Simulation summary

## BiYOS2 (P4/nmm), absolute temperature 300 K
r2SCAN+rVV10 results
median mean free path (MFP) of heat-conducting phonons: 11 nm
median heat-carrier speed: 2.6 km/s
median relaxation time of heat-carrying phonons: 4.4 ps

## Ni2BiBP2O10 (P2_1/m), absolute temperature 600 K
r2SCAN+U results
median mean free path (MFP) of heat-conducting phonons: 14 nm
median heat-carrier speed: 3.0 km/s
median relaxation time of heat-carrying phonons: 4.7 ps

## IrScMnO6 (P-31c), absolute temperature 600 K
r2SCAN+U results
median mean free path (MFP) of heat-conducting phonons: 11 nm
median heat-carrier speed: 3.3 km/s
median relaxation time of heat-carrying phonons: 3.3 ps

## Al2BaGeS6 (P1), absolute temperature 600 K
r2SCAN meta-GGA results
median mean free path (MFP) of heat-conducting phonons: 3.6 nm
median heat-carrier speed: 1.8 km/s
median relaxation time of heat-carrying phonons: 1.9 ps